{"formula": "Sc2Te", "sg": "Pnma, orthorhombic", "xc": "r²SCAN", "50 K vibrational entropy [J/(mol K)]": 9.9, "100 K vibrational entropy [J/(mol K)]": 34.5, "200 K vibrational entropy [J/(mol K)]": 75.3, "298 K vibrational entropy [J/(mol K)]": 102.9, "600 K vibrational entropy [J/(mol K)]": 153.6, "1000 K vibrational entropy [J/(mol K)]": 191.4}
{"formula": "Mg2VO4", "sg": "I41/amd, tetragonal", "xc": "r2SCAN+U", "50 K vibrational entropy [J/(mol K)]": 2.1, "100 K vibrational entropy [J/(mol K)]": 15.4, "200 K vibrational entropy [J/(mol K)]": 59.5, "298 K vibrational entropy [J/(mol K)]": 104.3, "600 K vibrational entropy [J/(mol K)]": 206.5, "1000 K vibrational entropy [J/(mol K)]": 291.2}